Computed values

Task: estimate the DFT-PBE result for LaSnPb₂ (#123).
Answer: unit cell volume 119.6 Å³, number of atoms in the cell 4 and volume per atom 29.91 Å³

Task: estimate the DFT-r2SCAN result for Cu₃Ir₄Ga₂ (#164).
Answer: unit cell volume (9 atoms) 118.8 Å³

Task: estimate the CHGNet 0.3.0 (machine-learned potential) result for Li2TiMoO6 (P4/mmm).
Answer: unit cell volume 116.7 Å³, number of atoms in the cell 10 and volume per atom 11.67 Å³

Q: What does PBEsol+D3 give for CsRb₂SbF₆ (#146)?
A: The unit cell volume (hexagonal axes) is 613.1 Å³ and the number of atoms in the cell is 30.

Q: What does DFT-r2SCAN give for LiCoNiSn (#216)?
A: The unit cell volume (16 atoms) is 213.3 Å³.

Q: What does DFT-r2SCAN give for Ta2NbW13 (Amm2)?
A: The unit cell volume is 521.0 Å³, the number of formula units Z is 2 and the volume per atom is 16.28 Å³.

Q: What does vdW-DF2 give for LaIrGa₅ (#123)?
A: The unit cell volume (Z = 1) is 157.9 Å³.

Q: What does DFT-PBEsol give for Rh5PtNi2 (Cm)?
A: The unit cell volume is 209.0 Å³ and the number of formula units Z is 2.

Task: estimate the DFT-r2SCAN result for Li₅Si₃B₁₂ (#119).
Answer: unit cell volume 462.0 Å³ and number of formula units Z 2

Q: What does PET-OMat-S (machine-learned potential) give for WTi2SiO8 (Pm)?
A: The unit cell volume (Z = 1) is 124.9 Å³.

Task: estimate the DFT-PBE result for Ca₂TiSnO₆ (#123).
Answer: unit cell volume (10 atoms) 126.1 Å³

Task: estimate the SevenNet-l3i5 (machine-learned potential) result for Ni₃Pt₉Al₄ (#38).
Answer: unit cell volume 457.6 Å³ and number of atoms in the cell 32

Q: What does DFT-PBEsol give for Cr₈C₅P₃ (#5)?
A: The unit cell volume (32 atoms) is 296.3 Å³.

Task: estimate the DFT (LDA) result for skutterudite CeRu₄P₁₂.
Answer: unit cell volume 506.7 Å³, number of atoms in the cell 34 and volume per atom 14.90 Å³

Task: estimate the DFT-r2SCAN result for Co5Ni4Cu2Ag (Cm).
Answer: unit cell volume (Z = 2) 273.0 Å³ and volume per atom 11.37 Å³

Q: What does DFT-r2SCAN give for RbBaSb (#62)?
A: The unit cell volume is 525.2 Å³ and the number of formula units Z is 4.

Task: estimate the DFT-HSE06 result for Ti₄PtCu (#123).
Answer: unit cell volume (Z = 1) 93.86 Å³ and volume per atom 15.64 Å³

Q: What does PET-OMat-S (machine-learned potential) give for Pd₄Al (#87)?
A: The unit cell volume is 149.7 Å³, the number of formula units Z is 2 and the volume per atom is 14.97 Å³.

Q: What does PET-MAD-S 1.6+D3(BJ) (machine-learned potential) give for HfZrTi₂O₈ (#6)?
A: The unit cell volume (12 atoms) is 137.5 Å³.

Q: What does DFT-r2SCAN give for Rb₃Pr₂PmO₆ (#12)?
A: The unit cell volume is 457.2 Å³ and the number of formula units Z is 2.

Q: What does DFT-r2SCAN give for CsClO₃ (#160)?
A: The unit cell volume (hexagonal axes, Z = 3) is 294.3 Å³ and the volume per atom is 19.62 Å³.

Q: What does r2SCAN+U give for CaMn2SnO6 (P42/n)?
A: The unit cell volume (40 atoms) is 444.0 Å³.

Task: estimate the SevenNet-0 (machine-learned potential) result for Ba₃In₂As₃P (#8).
Answer: unit cell volume (Z = 2) 573.0 Å³ and volume per atom 31.83 Å³

Task: estimate the DFT-PBE result for Ba2SrZr3O9 (Pmm2).
Answer: unit cell volume (15 atoms) 225.0 Å³ and volume per atom 15.00 Å³